{"compound": "AuSeO3", "space_group": "P-1, No. 2", "system": "at 300 K", "method": "r2SCAN+rVV10", "cutoff frequency for 50% of the phonon heat transport [cm-1]": 43, "cutoff frequency for 90% of the phonon heat transport [cm-1]": 175}
{"compound": "Li2HgGeS2Te2", "space_group": "Fmm2", "method": "HSE06", "remark": "doubtful", "hole effective mass (harmonic mean over directions) [m_0]": 0.637}
{"compound": "Sr2Ga5Al3", "space_group": "Ibam, No. 72", "method": "r2SCAN", "real part of the relative permittivity at 633 nm": 5.0, "imaginary permittivity ε″ at 633 nm": 28}
{"compound": "NbVMoRu", "space_group": "P4mm, No. 99", "method": "r2SCAN", "spectral position of the reflectivity minimum [nm]": 420, "dip reflectance [%]": 56}
{"compound": "Mg3Rh2Ni", "space_group": "Cmmm, No. 65", "method": "PBEsol", "bulk modulus K [GPa]": 118}
{"compound": "CaZnF4", "space_group": "I41/amd, No. 141", "method": "HSE06", "optical permittivity ε_opt": 2.02, "refractive index n": 1.42, "linear birefringence": 0.035, "reflectance R (hν < Eg)": 0.030, "high-frequency polarizability α∞ [Å³ per formula unit]": 5.32, "lab value": "CaZnF4 (I41/a): refractive index = 1.465 (at 589 nm, middle principal value)"}
{"compound": "C9H12N6OS", "space_group": "P-1, No. 2", "method": "r2SCAN+rVV10", "per-atom electron population of the occupied N(2p) states": 3.7, "centre of gravity of the occupied N 2p states with respect to the top of the valence band [eV]": -5.29, "per-atom electron population of the occupied S(3p) states": 4.0, "centre of gravity of the occupied S 3p states with respect to the top of the valence band [eV]": -3.24}
{"compound": "BaSrNiF6", "space_group": "P-31c, No. 163", "method": "r2SCAN+U", "ΔEf [eV per atom]": -3.49}
{"compound": "NiTi4S8", "space_group": "R-3m, No. 166", "method": "r2SCAN", "nearest-neighbour Ti–S distance [Å]": 2.42, "nearest-neighbour Ni–S distance [Å]": 2.47}
{"compound": "Sr3In2As4", "space_group": "Pnnm, No. 58", "system": "at 300 K", "method": "r2SCAN+rVV10", "lattice thermal conductivity along the a axis [W/m·K]": 1.5, "lattice thermal conductivity κl in the b direction [W/m·K]": 1.6, "κL along c [W/m·K]": 3.4}
{"compound": "Mg2PbS3", "space_group": "P-3m1, No. 164", "method": "r2SCAN", "CBM effective mass [m_0]": 0.42}
{"compound": "SbB4As3O16", "space_group": "I-4, No. 82", "method": "r2SCAN", "magnetic moment [Bohr magnetons per atom]": 0.00}
{"compound": "diyttrium tritelluride", "space_group": "R-3m, No. 166", "system": "O-on-Te substitution, site 6c at 0 0 0.22, in the growth that favours it most", "method": "r2SCAN+rVV10 with HSE06 band edges", "defect formation energy ΔHD,q (q = 0, EF = EV) [eV]": 0.90}
{"compound": "MnCu3Al4", "space_group": "P4/mmm", "system": "(110) surface, 10.3 Å film", "method": "r2SCAN", "surface energy per unit area [J/m2]": 1.22}
{"compound": "LaZnSi", "space_group": "Pmmm, No. 47", "method": "r2SCAN", "zz component of the Zn electric-field-gradient tensor in its principal axis system [×10²¹ V/m²]": 4.25, "EFG asymmetry parameter η at the Zn site": 0.39, "magnitude of the Zn quadrupole coupling constant [MHz]": 12.5, "Zn NQR frequency ν_NQR (highest line) [MHz]": 3.66, "zz component of the Si electric-field-gradient tensor in its principal axis system [×10²¹ V/m²]": 1.74, "EFG asymmetry parameter η at the Si site": 0.47}
{"compound": "BaPd2Ge", "space_group": "Pmmn, No. 59", "method": "r2SCAN", "imaginary dielectric function ε2 (interband only) at 3 eV": 7.0, "imaginary dielectric function ε2 (interband only) at 5 eV": 4.9}
{"compound": "TaMo4 (211)", "space_group": "I4/m, No. 87", "method": "r2SCAN", "vacuum work function [eV]": 4.55}
{"compound": "Mn2Al3Ga3", "space_group": "Cmm2", "method": "HISS", "magnetic moment [Bohr magnetons per atom]": 0.82}
{"compound": "InP/AlSb0.4375As0.5625 interface, strained to InP (001)", "method": "HSE06 with spin–orbit coupling", "ΔEc (second layer relative to the first layer) [eV]": 0.549, "ΔEv (first layer relative to the second layer) [eV]": -0.381, "calculated bandgap of the first layer [eV]": 1.384, "calculated bandgap of the second layer [eV]": 1.553}
{"compound": "Li2O", "space_group": "Fm-3m", "system": "Be substituting for Li, 1 in 32", "method": "HSE06", "calculated energy separation between the highest filled and lowest empty states [eV]": 0.000}
{"compound": "LaBiTe", "space_group": "Pnma", "method": "r2SCAN+rVV10", "energy separation between the two highest valence bands [eV]": 0.40}
{"compound": "Ag2PbGeSe4", "space_group": "I222, No. 23", "method": "r2SCAN+rVV10", "ΔEf [eV per atom]": -0.32}
{"compound": "Bi2O2(SO4)", "space_group": "C2/c, No. 15", "system": "Sn-on-Bi substitution", "method": "r2SCAN with HSE06 band edges", "charge-state transition level (−1/+1) referenced to the VBM [eV]": 2.27, "charge-state transition level (−1/+1) under the CBM [eV]": 1.76}
{"compound": "SrLaPt2Ge4", "space_group": "Amm2, No. 38", "method": "r2SCAN", "N(EF) [per eV per atom]": 0.38}